| Crystal | Space group | Theory | Result |
|---|---|---|---|
| O'3-sodium nickelate | - | revPBE+D3 | rigidity modulus μ of the isotropic aggregate 71.1 GPa; Young's modulus of a randomly oriented polycrystal 178 GPa; isotropic transverse contraction ratio 0.250; elastic modulus C$_{11}$ 182 GPa; elastic modulus C$_{12}$ 83.5 GPa; elastic modulus C$_{13}$ 59.8 GPa |
| Co1 Mg1 O6 Te1 | P-31c | r2SCAN+U | ratio of bulk modulus to shear modulus 1.83; longitudinal elastic wave velocity (v$_{l}$) 6.68 km s⁻¹; S-wave velocity V$_{S}$ 3.75 km s⁻¹; v$_{m}$ 4.18 km s⁻¹; Debye temperature 567 K; minimum lattice thermal conductivity 1.6 W m⁻¹ K⁻¹ |